First-principles data

MACE-MPA-0 (machine-learned potential) run on Hg2Ag3 (space group C2/m, monoclinic) finished: volume = 19.8 Å³/atom